When CaIn₂GeO₆ [No. 146] (R3 atomic arrangement with 60% mixed pairs) is calculated with PBEsol, the energy relative to the R3̄ ordering with 40% unlike pairs is 38.19 meV atom⁻¹.